DFT results

## MnNbS4 (P2/m)
r2SCAN+rVV10 results
layer net moment: 3.81 μB per formula unit
layer thickness between outermost nuclei: 2.85 Å
layer strain when freed: 0.0 %
layer spacing in the crystal: 5.86 Å
shortest contact between layers: 3.56 Å